First-principles data

r²SCAN gives a (01-11)-oriented A-type Y2O3 surface (top layer O, then Y, from the bulk band edges) a VBM depth below vacuum of 5.7 eV.

r²SCAN+rVV10 predicts that a (100)-oriented CuAu-ordered Ga2SbAs surface (top layer GaSb, then GaAs, from the bulk band edges) has a VBM depth below vacuum of 4.8 eV.

HSE predicts that a (010)-oriented B5P2AsSb2 surface [No. 44] (3.4 Å slab) has a VBM depth below vacuum of 5.4 eV.

r²SCAN predicts that a (010) slab of lithium azide (LiN3) (8.2 Å slab) has a VBM depth below vacuum of 6.0 eV.

r²SCAN gives a (110)-oriented Ga2BaSi2O8 surface [No. 15] (top layer O, then Si, from the bulk band edges) a VBM depth below vacuum of 7.7 eV.

HSE gives the (11-1) surface of Rb3BAs2 [C2/c] (ending in Rb over As, from the bulk band edges) a VBM depth below vacuum of 3.2 eV.

r²SCAN+rVV10 gives a (010)-oriented MgCaBaSbAs surface [No. 36] (top layer Ba, then Sb, from the bulk band edges) a VBM depth below vacuum of 3.1 eV.

HISS gives a (100)-oriented Al2GaAsSb2 surface [No. 119] (8.5 Å slab) a VBM depth below vacuum of 5.4 eV.

r²SCAN predicts that a (100)-oriented GaFrSSe surface [No. 2] (5.5 Å slab) has a VBM depth below vacuum of 4.9 eV.

GGA-PBEsol gives the (010) surface of InGaNAs [Cm] (7.4 Å film) a VBM depth below vacuum of 4.6 eV.

r²SCAN+rVV10 predicts that a (201) slab of stibnite (Sb2S3) (top layer 2 Sb, then 2 S, 2 S, S (out of SbS), Sb (out of SbS), Sb, half a plane of S and 2 S, from the bulk band edges) has a VBM depth below vacuum of 5.8 eV.

r²SCAN predicts that a 2D sheet of LiH2N has a VBM depth below vacuum of 4.6 eV.